Calculated properties

* Mg9NiAu6 (Pm-3m, cubic): DFT (r2SCAN) crystallographic density Dx 8.72 g/cc, energy relative to competing phases 48 meV per atom, cohesive energy 3.01 eV atom⁻¹, density of states at the Fermi energy 0.33 per eV per atom
* HfCo6Si6 (P6/mmm, hexagonal): DFT (r2SCAN) shear modulus G 143 GPa, elastic modulus 353 GPa, Poisson ratio 0.24, crystallographic density Dx 7.65 g/cc, hydrostatic bulk modulus 219 GPa, universal anisotropic index 0.11
* Cs3HSe (Pmmn): r2SCAN+rVV10 energy above the convex hull 40 meV per atom, cohesive energy 2.35 eV atom⁻¹, crystallographic density Dx 4.29 g/cc
* Ca7LaCr7SiO32 (I222, orthorhombic): r2SCAN+U crystallographic density Dx 3.33 g/cc, energy relative to competing phases 34 meV per atom
* MgAl2SnO6 (P-3m1, trigonal): HSE06+D3(BJ) calculated direct gap Eg,dir 1.512 eV, median of the optical transition energies 12.09 eV
* Ca3GaN3 (P21/c): DFT (r2SCAN) energy above the convex hull 16 meV per atom, cohesive energy 4.30 eV atom⁻¹, crystallographic density Dx 3.71 g/cc
* Ba2Au6GeSb (C2/m, monoclinic): DFT (r2SCAN) principal EFG component Vzz at the Ba site 1.20 ×10²¹ V/m², ηQ(Ba) 0.43, magnitude of the Ba quadrupole coupling constant 6.87 MHz, highest nuclear quadrupole resonance frequency of barium 3.54 MHz, principal EFG component Vzz at the Ge site 5.19 ×10²¹ V/m², ηQ(Ge) 0.94
* NaCo5S8 (C2/m): DFT (r2SCAN) energy above the convex hull 40 meV per atom, cohesive energy 4.02 eV atom⁻¹, crystallographic density Dx 4.32 g/cc
* WMoSSe3, Nb substituting for W in a sheet, 1 in 6: DFT-PBEsol substitution energy E_sub -0.65 eV
* YPdSn (P31m, trigonal), point defect Sn_Pd× (next to 3 Sn and 6 Y), 27 atoms/cell: DFT (r2SCAN) DOS within ~0.4 eV of EF 0.376 states/eV per atom
* La8SbAs3Te4 (R-3m, rhombohedral): r2SCAN+rVV10 minimum lanthanum–arsenic bond distance d_min 3.06 angstrom, minimum lanthanum–antimony bond distance d_min 3.16 angstrom, minimum lanthanum–tellurium bond distance d_min 3.22 angstrom
* lonsdaleite Si, (11-20)-plane biaxial strain: +1%: PET-OMAD-S (machine-learned potential) frequency of the lowest Γ-point optical mode (negative values denote imaginary frequencies) 90.18 1/cm
* MgHfPdCu (F-43m, cubic): DFT (r2SCAN) calculated electronic band gap 0.00 eV
* LiCaBi (Pnma, orthorhombic): r2SCAN+rVV10 root-mean-square displacement of Li along one axis at 298 K 0.137 angstrom, root-mean-square displacement of Ca along one axis at 298 K 0.112 angstrom, root-mean-square displacement of Bi along one axis at 298 K 0.099 angstrom
* β-TiCl3: r2SCAN+U+rVV10 energy above the convex hull 32 meV per atom, crystallographic density Dx 2.62 g/cc; vs experimental value: TiCl3 (phase not stated): density = 2.6 g/cm³
* CrP2O7 (P2_1, monoclinic): Boltzmann equation in r2SCAN ratio of coherence conductivity κc to total lattice thermal conductivity κL at 300 K (BTE with the r2SCAN functional) 8.19 %, ⟨Γ/ω⟩ (phonon BTE, r2SCAN, 300 K) 1.58 %